DFT results

Compound, Space group, Functional, Remark, Result
tetragonal MoIr, #123, MACE-MPA-0 (machine-learned potential), -, unit cell volume (2 atoms) 30.02 Å³
berthierite (FeSb2S4), #62, PET-OMat-S (machine-learned potential), -, unit cell volume (Z = 4) 571.5 Å³; volume per atom 20.41 Å³
UPd2Ga3, P6/mmm, PET-OMat-S (machine-learned potential), not the ground state, unit cell volume 106.7 Å³; number of formula units Z 1
tetragonal Al2CS, #122, HSE, -, unit cell volume 242.7 Å³; number of atoms in the cell 16; volume per atom 15.17 Å³